{"compound": "C3H12AlN", "space_group": "R3m", "system": "3 GPa", "method": "rVV10", "average volume per atom [A^3/atom]": 7.8}
{"compound": "C8H10Mn3N8O10", "space_group": "P21/c", "method": "r2SCAN+rVV10", "modulus of rigidity [GPa]": 16.8, "E [GPa]": 43.2, "negative ratio of transverse to axial strain": 0.28, "crystallographic density Dx [g/cm^3]": 2.33, "bulk modulus (K) [GPa]": 22.3, "elastic anisotropy index Aᵁ": 3.3}
{"compound": "SrPdIn2", "space_group": "Cmcm", "method": "r2SCAN", "first-neighbor distance r(Pd–In) [Å]": 2.79, "first-neighbor distance r(Sr–Pd) [Å]": 3.07}
{"compound": "SrMg2CrH8", "space_group": "P-3m1", "method": "r2SCAN", "magnetic moment [Bohr magnetons per atom]": 0.17}
{"compound": "MnFe2(PO4)2·2H2O", "space_group": "P-1", "method": "HSE06", "largest unsigned sphere-projected magnetic moment among manganese sites [Bohr magnetons]": 4.26, "largest unsigned sphere-projected magnetic moment among iron sites [Bohr magnetons]": 3.47}
{"compound": "C5H7BrO2Pd", "space_group": "P-1", "method": "r2SCAN+rVV10", "density of states effective mass for electrons [m_e]": 5.8, "effective conduction band density of states (300 K) [per cm³]": 3.5e+20, "energy separation to the next conduction band [eV]": 0.11, "hole effective mass [m_e]": 3.3, "hole density-of-states effective mass [m_e]": 4.6, "hole effective density of states (Nv) at 300 K [per cm³]": 2.5e+20}
{"compound": "Te2O5(1 0 0)", "space_group": "P21", "system": "top layer O, then O", "method": "r2SCAN", "filled surface-state position with respect to the VB maximum [eV]": 0.45, "mean of the two principal surface stresses (tension positive) [N/m]": -0.8}
{"compound": "LiZrSe2", "space_group": "P-3m1", "method": "r2SCAN+SOC", "calculated E_gap [eV]": 0.00}
{"compound": "GaNbO4", "space_group": "C2/m", "system": "N_O, most favourable growth environment for this defect, position 4i, (x, y, z) = (0.36, 0, 0.3)", "method": "r2SCAN with HSE06 band edges", "charge-state +1 formation energy (EF at the VB maximum) [eV]": 1.45, "charge-state 0 formation energy (EF at the VB maximum) [eV]": 2.71, "charge-state -1 formation energy (EF at the VB maximum) [eV]": 4.92}
{"compound": "Mn2CoB2", "space_group": "Cmmm", "method": "HSE06", "ΔEf [eV atom⁻¹]": -0.22}
{"compound": "Zr2CoIr2CuAl2", "space_group": "P-4m2", "method": "r2SCAN", "main component Vzz of the EFG tensor at Zr [×10²¹ V/m²]": -0.96, "asymmetry parameter of the electric field gradient at Zr": 0.93, "modulus of the zirconium nuclear quadrupole coupling e²Qq/h [MHz]": 4.07, "highest Zr NQR frequency [MHz]": 1.09, "main component Vzz of the EFG tensor at Co [×10²¹ V/m²]": 0.16, "asymmetry parameter of the electric field gradient at Co": 0.00}
{"compound": "Ag4ICl8", "space_group": "C2/m", "method": "r2SCAN+rVV10", "density of states at the Fermi level with spin-orbit coupling [per eV per atom]": 0.40}